DFT (r2SCAN) run on Co1 O3 Sr2 (#71) finished: conventional cell volume = 172.1 Å³, number of formula units Z = 2
DFT (r2SCAN) run on Mo7 Ti1 (#229) finished: volume of the unit cell = 249.1 Å³, number of atoms in the cell = 16
MACE-MPA-0 (machine-learned potential) run on Rh3 Zn1 (#44) finished: unit-cell volume (8 atoms) = 112.2 Å³
DFT (r2SCAN) run on In2 O3 (#194) finished: cell volume V (10 atoms) = 134.2 Å³